Simulation summary

hexagonal Laves phase Be₂W
functional: r²SCAN
W 5d PDOS at EF (states/eV/W atom): 0.51

Zr4Nb2Ge3C3 (C2/c)
functional: r²SCAN
Zr 4d PDOS at EF (states/eV/Zr atom): 0.52
Nb 4d PDOS at EF (states/eV/Nb atom): 0.66
Ge 4s PDOS at EF (states/eV/Ge atom): 0.028
Ge 4p PDOS at EF (states/eV/Ge atom): 0.28
C 2p PDOS at EF (states/eV/C atom): 0.077

tetragonal Ir₂NiTa (No. 123)
functional: r²SCAN
Ta 5d PDOS at EF (states/eV/Ta atom): 0.13
Ni 3d PDOS at EF (states/eV/Ni atom): 0.40
Ir 5d PDOS at EF (states/eV/Ir atom): 0.37

orthorhombic Ba₂NiS₅U (No. 36)
functional: r2SCAN+rVV10
Ba 5d PDOS at EF (states/eV/Ba atom): 0.036
Ni 3d PDOS at EF (states/eV/Ni atom): 1.02
U 6d PDOS at EF (states/eV/U atom): 0.084
U 5f PDOS at EF (states/eV/U atom): 0.73
S 3p PDOS at EF (states/eV/S atom): 0.068

monoclinic CuRh₅ (No. 8)
functional: r²SCAN
Rh 4d PDOS at EF (states/eV/Rh atom): 1.51
Cu 3d PDOS at EF (states/eV/Cu atom): 0.43

orthorhombic Cu₂Ti₂Zn (No. 65)
functional: r²SCAN
Ti 3d PDOS at EF (states/eV/Ti atom): 1.19
Cu 3d PDOS at EF (states/eV/Cu atom): 0.11
Zn 3d PDOS at EF (states/eV/Zn atom): 0.016

TmCo5P3 (Pnma)
functional: r²SCAN
Tm 5d PDOS at EF (states/eV/Tm atom): 0.26
Co 3d PDOS at EF (states/eV/Co atom): 0.52
P 3p PDOS at EF (states/eV/P atom): 0.13

cubic CoMgNiZr (No. 216)
functional: r²SCAN
Zr 4d PDOS at EF (states/eV/Zr atom): 0.57
Co 3d PDOS at EF (states/eV/Co atom): 0.20
Ni 3d PDOS at EF (states/eV/Ni atom): 0.35

monoclinic Au₃Ca₂Ge₂ (No. 12)
functional: r²SCAN
Ca 3d PDOS at EF (states/eV/Ca atom): 0.27
Au 5d PDOS at EF (states/eV/Au atom): 0.088
Ge 4s PDOS at EF (states/eV/Ge atom): 0.044
Ge 4p PDOS at EF (states/eV/Ge atom): 0.40

cubic BaPRh (No. 198)
functional: r²SCAN
Ba 5d PDOS at EF (states/eV/Ba atom): 0.18
Rh 4d PDOS at EF (states/eV/Rh atom): 0.32
P 3p PDOS at EF (states/eV/P atom): 0.24

CaScAu4Zn2 (R-3m)
functional: r²SCAN
Ca 3d PDOS at EF (states/eV/Ca atom): 0.46
Sc 3d PDOS at EF (states/eV/Sc atom): 1.01
Au 5d PDOS at EF (states/eV/Au atom): 0.060
Zn 3d PDOS at EF (states/eV/Zn atom): 0.006

tetragonal AgSn₄ (No. 125)
functional: r²SCAN
Ag 4d PDOS at EF (states/eV/Ag atom): 0.080
Sn 5s PDOS at EF (states/eV/Sn atom): 0.10
Sn 5p PDOS at EF (states/eV/Sn atom): 0.46

PaOBr2 (R3m)
functional: r2SCAN+rVV10
Pa 6d PDOS at EF (states/eV/Pa atom): 0.010
Pa 5f PDOS at EF (states/eV/Pa atom): 0.16
O 2p PDOS at EF (states/eV/O atom): 0.002
Br 4p PDOS at EF (states/eV/Br atom): 0.002

orthorhombic Pd₃TaTi₂ (No. 65)
functional: r²SCAN
Ti 3d PDOS at EF (states/eV/Ti atom): 1.04
Ta 5d PDOS at EF (states/eV/Ta atom): 1.26
Pd 4d PDOS at EF (states/eV/Pd atom): 0.27

monoclinic AlBa₂Ni₂ (No. 15)
functional: r²SCAN
Ba 5d PDOS at EF (states/eV/Ba atom): 0.40
Ni 3d PDOS at EF (states/eV/Ni atom): 0.48
Al 3p PDOS at EF (states/eV/Al atom): 0.58

hexagonal As₃Rh₆SiSr (No. 187)
functional: r²SCAN
Sr 4d PDOS at EF (states/eV/Sr atom): 0.18
Rh 4d PDOS at EF (states/eV/Rh atom): 0.54
Si 3p PDOS at EF (states/eV/Si atom): 0.13
As 4s PDOS at EF (states/eV/As atom): 0.034
As 4p PDOS at EF (states/eV/As atom): 0.26

monoclinic Co₃Fe₂Pt₄ (No. 12)
functional: r²SCAN
Fe 3d PDOS at EF (states/eV/Fe atom): 0.55
Co 3d PDOS at EF (states/eV/Co atom): 0.66
Pt 5d PDOS at EF (states/eV/Pt atom): 0.27

Ti2Rh9Pd (P4/mmm)
functional: r²SCAN
Ti 3d PDOS at EF (states/eV/Ti atom): 0.39
Rh 4d PDOS at EF (states/eV/Rh atom): 0.85
Pd 4d PDOS at EF (states/eV/Pd atom): 0.94

tetragonal Au₄Ba₂GeSb₃ (No. 115)
functional: r2SCAN+rVV10
Ba 5d PDOS at EF (states/eV/Ba atom): 0.24
Au 5d PDOS at EF (states/eV/Au atom): 0.11
Ge 4s PDOS at EF (states/eV/Ge atom): 0.028
Ge 4p PDOS at EF (states/eV/Ge atom): 0.51
Sb 5s PDOS at EF (states/eV/Sb atom): 0.034
Sb 5p PDOS at EF (states/eV/Sb atom): 0.39

RuRhPt (Imm2)
functional: r²SCAN
Ru 4d PDOS at EF (states/eV/Ru atom): 1.44
Rh 4d PDOS at EF (states/eV/Rh atom): 0.94
Pt 5d PDOS at EF (states/eV/Pt atom): 0.67

orthorhombic CaRh₂YZn (No. 44)
functional: r²SCAN
Ca 3d PDOS at EF (states/eV/Ca atom): 0.20
Y 4d PDOS at EF (states/eV/Y atom): 0.52
Rh 4d PDOS at EF (states/eV/Rh atom): 0.34
Zn 3d PDOS at EF (states/eV/Zn atom): 0.013

tetragonal Ga₂PdRh (No. 123)
functional: r²SCAN
Rh 4d PDOS at EF (states/eV/Rh atom): 0.61
Pd 4d PDOS at EF (states/eV/Pd atom): 0.25
Ga 4s PDOS at EF (states/eV/Ga atom): 0.13
Ga 4p PDOS at EF (states/eV/Ga atom): 0.24

LaMgPd2Si2 (P-3m1)
functional: r²SCAN
La 5d PDOS at EF (states/eV/La atom): 0.82
La 4f PDOS at EF (states/eV/La atom): 0.091
Pd 4d PDOS at EF (states/eV/Pd atom): 0.26
Si 3p PDOS at EF (states/eV/Si atom): 0.58

orthorhombic AlEu (No. 59)
functional: r²SCAN
Eu 5d PDOS at EF (states/eV/Eu atom): 0.50
Eu 4f PDOS at EF (states/eV/Eu atom): 0.55
Al 3p PDOS at EF (states/eV/Al atom): 0.32